With r²SCAN with HSE06 band edges, we obtain for Ga vacancy in CuGa3As2Se2 in P-4m2 (site 1d at 0 0 0.5, in the growth that favours it most) a formation energy (charge -3, Fermi level at VBM) of 3.65 eV.
Calculations on Pb substituting for Bi (PbBi) in skippenite (Bi$_{2}$TeSe$_{2}$) in R$\bar{3}$m, no. 166 (growth conditions most conducive to defect formation) with r²SCAN+rVV10 with HSE06 band edges yield a formation energy (charge 0, Fermi level at VBM) of 0.72 eV and a formation energy (charge -1, Fermi level at VBM) of 0.72 eV.
With r²SCAN with HSE06 band edges, we obtain for Al substituting for C (AlC) in alpha-dimagnesium tricarbide (2a site at x = 0, y = 0, z = 0, growth conditions giving the lowest defect formation energy) (remark: further charges may be stable) a formation energy (charge +3, Fermi level at VBM) of 2.51 eV, a formation energy (charge +2, Fermi level at VBM) of 2.89 eV, a formation energy (charge +1, Fermi level at VBM) of 3.78 eV and a formation energy (charge -1, Fermi level at VBM) of 5.42 eV.
With r²SCAN with HSE06 band edges, we obtain for Sb substituting for Sn (SbSn) in Sr$_{4}$Hf$_{3}$SnO$_{12}$ in P$\bar{1}$, no. 2 (growth conditions most conducive to defect formation) a formation energy (charge +1, Fermi level at VBM) of -3.28 eV and a formation energy (charge -1, Fermi level at VBM) of 5.36 eV.
Calculations on C on O's site in AgNO3 in R3c (in equilibrium with the phases into which the crystal would decompose) with r²SCAN with HSE06 band edges yield a formation energy (charge +1, Fermi level at VBM) of 8.17 eV, a formation energy (charge 0, Fermi level at VBM) of 8.34 eV, a formation energy (charge -1, Fermi level at VBM) of 10.69 eV and a formation energy (charge -2, Fermi level at VBM) of 14.36 eV.
With r²SCAN with HSE06 band edges, we obtain for an O vacancy (VO) in β-lutetium disilicate (2c position, (x, y, z) = (0, 0, 0.5), growth chemical potentials minimizing the defect's E$_{form}$) (remark: further charges may be stable) a formation energy (charge +2, Fermi level at VBM) of -6.50 eV, a formation energy (charge +1, Fermi level at VBM) of -1.66 eV and a formation energy (charge 0, Fermi level at VBM) of 1.24 eV.
Calculations on Mg substituting for Na (MgNa) in Rb$_{2}$Na$_{3}$ReO$_{6}$ in C2/m, no. 12 (Wyckoff site 4h, x = 0, y = 0.17, z = 0.5, growth conditions giving the lowest defect formation energy) with r²SCAN with HSE06 band edges (remark: further charges may be stable) yield a formation energy (charge +1, Fermi level at VBM) of -1.68 eV and a formation energy (charge 0, Fermi level at VBM) of 0.84 eV.
With r²SCAN with HSE06 band edges, we obtain for Tm substituting for Ca (TmCa) in orthorhombic antiperovskite Ca$_{3}$SiO in Pnma, no. 62 (4c position, (x, y, z) = (-0.0, 0.25, 0.04), growth chemical potentials minimizing the defect's E$_{form}$) (remark: further charges may be stable) a formation energy (charge +1, Fermi level at VBM) of -0.12 eV and a formation energy (charge 0, Fermi level at VBM) of 0.49 eV.
With r²SCAN+rVV10 with HSE06 band edges, we obtain for a Sb-on-Al antisite defect (SbAl) in InAl$_{4}$Sb$_{5}$ in Imm2, no. 44 (defect at 4d (0, 0.2, 0.0), synthesis conditions under which it forms most readily) (remark: further charges may be stable) a formation energy (charge +2, Fermi level at VBM) of 0.46 eV, a formation energy (charge +1, Fermi level at VBM) of 0.78 eV and a formation energy (charge 0, Fermi level at VBM) of 1.50 eV.
With r²SCAN with HSE06 band edges, we obtain for H at an interstitial site ($\mathrm{H_{i}}$) in PbB$_{4}$O$_{7}$ (lead tetraborate) in Pmn2$_{1}$, no. 31 (growth conditions most conducive to defect formation) a formation energy (charge +1, Fermi level at VBM) of -1.51 eV and a formation energy (charge -1, Fermi level at VBM) of 6.74 eV.
With r²SCAN with HSE06 band edges, we obtain for Se substituting for P (SeP) in AlSiP in P3m1, no. 156 (growth environment in which the defect forms most readily, lattice site 1b (1/3, 2/3, 0.09)) a formation energy (charge +1, Fermi level at VBM) of -0.72 eV and a formation energy (charge 0, Fermi level at VBM) of 0.89 eV.
Calculations on an Au vacancy (VAu) in AgAuIn$_{2}$O$_{4}$ in P$\bar{6}$m2, no. 187 (in equilibrium with the host's decomposition products) with r²SCAN with HSE06 band edges yield a formation energy (charge 0, Fermi level at VBM) of 0.92 eV and a formation energy (charge -1, Fermi level at VBM) of 1.34 eV.
With r²SCAN+rVV10 with HSE06 band edges, we obtain for H at an interstitial site ($\mathrm{H_{i}}$) in Cd$_{4}$ZnTe$_{5}$ in R3m, no. 160 (growth conditions most conducive to defect formation) a formation energy (charge +1, Fermi level at VBM) of 1.14 eV, a formation energy (charge 0, Fermi level at VBM) of 2.41 eV and a formation energy (charge -1, Fermi level at VBM) of 2.93 eV.
With r²SCAN with HSE06 band edges, we obtain for F substituting for O (FO) in M-fergusonite lutetium orthoniobate (8f site at (0.17, 0.29, 0.66), most favorable growth conditions for the defect) (remark: further charges may be stable) a formation energy (charge +1, Fermi level at VBM) of -3.12 eV and a formation energy (charge 0, Fermi level at VBM) of 0.92 eV.
Calculations on Zr on Y's site in YMgAlSe4 in Imma (in the growth that favours it most) with r²SCAN+rVV10 with HSE06 band edges yield a formation energy (charge +1, Fermi level at VBM) of -1.34 eV, a formation energy (charge 0, Fermi level at VBM) of 0.03 eV and a formation energy (charge -1, Fermi level at VBM) of 2.12 eV.
Calculations on a Mg vacancy (VMg) in MgCdTe$_{2}$ in Cm, no. 8 (2a site at x = 0.25, y = 0, z = 0.75, growth conditions giving the lowest defect formation energy) with r²SCAN+rVV10 with HSE06 band edges (remark: further charges may be stable) yield a formation energy (charge +2, Fermi level at VBM) of 1.54 eV, a formation energy (charge 0, Fermi level at VBM) of 2.29 eV, a formation energy (charge -1, Fermi level at VBM) of 2.66 eV and a formation energy (charge -2, Fermi level at VBM) of 3.72 eV.
Calculations on interstitial Al ($\mathrm{Al_{i}}$) in GaAlP$_{2}$ in P$\bar{4}$m2, no. 115 (growth conditions most conducive to defect formation) with r²SCAN with HSE06 band edges (remark: further charges may be stable) yield a formation energy (charge +3, Fermi level at VBM) of 0.32 eV.
Calculations on a Bi vacancy (VBi) in perovskite BiRhO$_{3}$ (growth conditions most conducive to defect formation) with r²SCAN with HSE06 band edges (remark: further charges may be stable) yield a formation energy (charge -2, Fermi level at VBM) of 4.71 eV and a formation energy (charge -3, Fermi level at VBM) of 4.80 eV.
Calculations on a Te-on-Sb antisite defect (TeSb) in alpha-diantimony tritelluride (growth conditions most conducive to defect formation) with r²SCAN+rVV10 with HSE06 band edges yield a formation energy (charge +1, Fermi level at VBM) of 0.50 eV and a formation energy (charge -1, Fermi level at VBM) of 0.71 eV.
With r²SCAN with HSE06 band edges, we obtain for a Bi vacancy (VBi) in YBiO$_{4}$ in P2/c, no. 13 (in equilibrium with the host's decomposition products) a formation energy (charge +3, Fermi level at VBM) of -0.01 eV, a formation energy (charge +2, Fermi level at VBM) of 0.41 eV, a formation energy (charge 0, Fermi level at VBM) of 3.50 eV, a formation energy (charge -1, Fermi level at VBM) of 5.80 eV, a formation energy (charge -2, Fermi level at VBM) of 7.96 eV and a formation energy (charge -3, Fermi level at VBM) of 10.65 eV.
Calculations on a Cu vacancy (VCu) in Sr$_{2}$CuO$_{2}$Br in R$\bar{3}$m, no. 166 (growth conditions most conducive to defect formation) with r²SCAN with HSE06 band edges yield a formation energy (charge +1, Fermi level at VBM) of 2.44 eV, a formation energy (charge 0, Fermi level at VBM) of 2.35 eV and a formation energy (charge -1, Fermi level at VBM) of 3.60 eV.
Calculations on vanadium substituting for Zr in K2NiF4-type Ba$_{2}$ZrS$_{4}$ (growth conditions most conducive to defect formation) with r²SCAN+rVV10 with HSE06 band edges (remark: The perfect crystal gains by a distortion that a defect or a carrier set off in another calculation, so it is probably unstable at 0 K, and these numbers are for the undistorted form) yield a formation energy (charge +1, Fermi level at VBM) of 0.02 eV, a formation energy (charge 0, Fermi level at VBM) of 0.64 eV, a formation energy (charge -1, Fermi level at VBM) of 1.68 eV and a formation energy (charge -2, Fermi level at VBM) of 3.40 eV.
With r²SCAN+rVV10 with HSE06 band edges, we obtain for F substituting for Se (FSe) in AgCd$_{2}$InSe$_{4}$ in I$\bar{4}$2m, no. 121 (growth conditions most conducive to defect formation) (remark: further charges may be stable) a formation energy (charge +1, Fermi level at VBM) of 0.66 eV and a formation energy (charge -1, Fermi level at VBM) of 3.01 eV.
Calculations on a La vacancy (VLa) in LaMg$_{3}$Bi$_{3}$ in R$\bar{3}$, no. 148 (growth conditions most conducive to defect formation) with r²SCAN+rVV10 with HSE06 band edges yield a formation energy (charge +1, Fermi level at VBM) of 2.73 eV, a formation energy (charge 0, Fermi level at VBM) of 2.28 eV, a formation energy (charge -1, Fermi level at VBM) of 2.29 eV, a formation energy (charge -2, Fermi level at VBM) of 2.34 eV and a formation energy (charge -3, Fermi level at VBM) of 2.45 eV.